{"formula": "LiLaCu2O4", "sg": "I4/mmm", "xc": "r2SCAN+U", "total spin moment [μB/formula unit]": 0.00}